{"compound": "C4OS5", "space_group": "Pc", "system": "4 GPa", "method": "HSE06+D3", "longest C–X distance (X = first-shell neighbor) [Å]": 1.717, "change in cell volume [%]": -21.54}